CMn₂ (#12), uudd state; WC (remark: doubtful: it includes the strain energy of another functional's geometry); ΔE vs. the calculation with initially parallel spins: 7.077 meV per Mn atom